Calculated properties

Compound  Space group  Functional  Largest Pockels coefficient [pm/V]  Largest n3r [pm/V]  Largest n3r over the permittivity along the field [pm/V]
Ba1 N4 O4 Si4 Sr1  No. 1  r2SCAN  0.98  6.01  0.54